Computed values

| Crystal | Space group | Theory | Unit cell volume [Å³] | Number of atoms in the cell | Volume per atom [Å³] |
|---|---|---|---|---|---|
| hcp Ni | P63/mmc | EAM (force field) | 21.90 | 2 | 10.95 |